{"compound": "CsPuSnF6", "space_group": "P1", "method": "r²SCAN", "energy offset ΔE to the next same-spin valence band [eV]": 0.16, "energy distance to the opposite-spin VBM [eV]": 2.53}
{"compound": "monoclinic ZrVO4", "space_group": "C2/m", "method": "r2SCAN+U", "energy offset ΔE to the next same-spin valence band [eV]": 0.00}
{"compound": "rhombohedral Al3Sn(BO3)4", "space_group": "R32", "method": "r²SCAN", "energy offset ΔE to the next same-spin valence band [eV]": 0.01}
{"compound": "orthorhombic U3O8", "space_group": "Ama2", "method": "r2SCAN+U", "energy offset ΔE to the next same-spin valence band [eV]": 0.00, "energy distance to the opposite-spin VBM [eV]": 0.20}
{"compound": "monoclinic CaZn2IrO6", "space_group": "C2/c", "method": "r²SCAN", "energy offset ΔE to the next same-spin valence band [eV]": 0.36}
{"compound": "monoclinic KNpGeO5", "space_group": "C2/c", "method": "r²SCAN", "energy offset ΔE to the next same-spin valence band [eV]": 0.00}
{"compound": "triclinic SrBiCr2O6", "space_group": "P1", "method": "r2SCAN+U", "energy offset ΔE to the next same-spin valence band [eV]": 0.05}
{"compound": "orthorhombic Sr2Fe2O5", "space_group": "Ima2", "method": "r2SCAN+U", "energy offset ΔE to the next same-spin valence band [eV]": 0.00}
{"compound": "tetragonal Ce3Ti2N6", "space_group": "I4/mmm", "method": "r²SCAN", "energy offset ΔE to the next same-spin valence band [eV]": 0.00}
{"compound": "hexagonal VS", "space_group": "P6_3/mmc", "method": "r²SCAN", "energy offset ΔE to the next same-spin valence band [eV]": 0.00}
{"compound": "monoclinic Rb2Ho2PaSe6", "space_group": "C2/m", "method": "r2SCAN+rVV10", "energy offset ΔE to the next same-spin valence band [eV]": 1.79, "energy distance to the opposite-spin VBM [eV]": 1.70}
{"compound": "monoclinic MnNb2O6", "space_group": "C2/m", "method": "r2SCAN+U", "energy offset ΔE to the next same-spin valence band [eV]": 0.65}
{"compound": "monoclinic Na3YPu2Te6", "space_group": "C2/m", "method": "r2SCAN+rVV10", "energy offset ΔE to the next same-spin valence band [eV]": 0.11}
{"compound": "tetragonal InHfRuO6", "space_group": "P4_2nm", "method": "r²SCAN", "energy offset ΔE to the next same-spin valence band [eV]": 0.01}
{"compound": "fluor-buergerite (NaFe3Al6Si6O21(BO3)3F)", "method": "r2SCAN+U", "energy offset ΔE to the next same-spin valence band [eV]": 0.07, "energy distance to the opposite-spin VBM [eV]": 0.08}
{"compound": "tetragonal Cs2RbUF8", "space_group": "I-4m2", "method": "r2SCAN+U", "energy offset ΔE to the next same-spin valence band [eV]": 2.07, "energy distance to the opposite-spin VBM [eV]": 2.10}
{"compound": "trigonal BaCdNiF6", "space_group": "P-31c", "method": "r2SCAN+U", "energy offset ΔE to the next same-spin valence band [eV]": 0.00, "energy distance to the opposite-spin VBM [eV]": 0.11}
{"compound": "tetragonal Mn3O2F4", "space_group": "P4_2/mnm", "method": "r2SCAN+U", "energy offset ΔE to the next same-spin valence band [eV]": 0.04}
{"compound": "orthorhombic MgV4O10", "space_group": "Amm2", "method": "r2SCAN+U", "energy offset ΔE to the next same-spin valence band [eV]": 0.14}
{"compound": "tetragonal Cd3Mn2Te5", "space_group": "I-4m2", "method": "r2SCAN+rVV10", "energy offset ΔE to the next same-spin valence band [eV]": 0.00}
{"compound": "Sr3MgRu2O9", "space_group": "P21/c", "method": "r²SCAN", "energy offset ΔE to the next same-spin valence band [eV]": 0.00}
{"compound": "monoclinic Rb2Sc2PaTe6", "space_group": "C2/m", "method": "r2SCAN+rVV10", "energy offset ΔE to the next same-spin valence band [eV]": 0.89, "energy distance to the opposite-spin VBM [eV]": 0.76}
{"compound": "trigonal PbGd2Br2", "space_group": "P-3m1", "method": "r2SCAN+rVV10", "energy offset ΔE to the next same-spin valence band [eV]": 0.00}
{"compound": "NaLiOsBr6", "space_group": "P-31c", "method": "r2SCAN+rVV10", "energy offset ΔE to the next same-spin valence band [eV]": 0.00}